DFT results

Within DFT-PBEsol, Y2PtZn (Fm-3m) (wavelength: 633, thickness: 10) is found to have a minimum ħω_p over polarizations of 3.85 eV, a reflectivity R(λ = 633 nm) of 52 %, a plasmonic quality factor −ε1/ε2 at 633 nm of 0.52, a color coordinate L* of 67, a CIELAB red–green component of 16 and a b* component in CIE L*a*b* color space of 7.

Within r2SCAN+rVV10, tetragonal BaGaN (No. 129) is found to have a minimum ħω_p over polarizations of 1.33 eV, an α_sol (flat surface) of 64 %, a plasmonic quality factor −ε1/ε2 at 633 nm of 0.00 and a reflectivity R(λ = 633 nm) of 27 %.

trigonal ScI2 (No. 164) was studied in r2SCAN+rVV10, where its minimum ħω_p over polarizations equals 0.51 eV, its α_sol (flat surface) equals 69 %, its plasmonic quality factor −ε1/ε2 at 633 nm equals 0.00 and its reflectivity R(λ = 633 nm) equals 7 %.

CaAc2Te7 (Cmmm) was studied in r2SCAN+rVV10, where its minimum ħω_p over polarizations equals 0.45 eV, its α_sol (flat surface) equals 46 %, its plasmonic quality factor −ε1/ε2 at 555 nm equals 0.68, its reflectivity R(λ = 555 nm) equals 62 % and its reflectance difference between polarizations at 555 nm equals 59 points.

Within DFT-r2SCAN, half-Heusler MgAuSn is found to have a minimum ħω_p over polarizations of 6.76 eV, an α_sol (flat surface) of 35 %, a plasmonic quality factor −ε1/ε2 at 633 nm of 1.30, a reflectivity R(λ = 633 nm) of 61 % and a T_vis (daylight, 10 nm thick film) of 68 %.

hexagonal Ba3N (No. 193) was studied in r2SCAN+D3, where its minimum ħω_p over polarizations equals 2.02 eV and its α_sol (flat surface) equals 58 %.

Within DFT-PBEsol, tetragonal BaMgIn3 (No. 119) (wavelength: 250, thickness: 10) is found to have a minimum ħω_p over polarizations of 2.86 eV, a principal plasma energy ratio ħω_p,mid/ħω_p,max of 1, a reflectivity R(λ = 250 nm) of 66 %, a plasmonic quality factor −ε1/ε2 at 250 nm of 1.44, a color coordinate L* of 81 and a CIELAB red–green component of 0.00.

Within DFT-PBEsol, orthorhombic ZrCuP (No. 62) (wavelength: 633, thickness: 10) is found to have a minimum ħω_p over polarizations of 2.36 eV, a principal plasma energy ratio ħω_p,mid/ħω_p,max of 0.89, a reflectivity R(λ = 633 nm) of 51 %, a plasmonic quality factor −ε1/ε2 at 633 nm of 0.00, a color coordinate L* of 75 and a CIELAB red–green component of 1.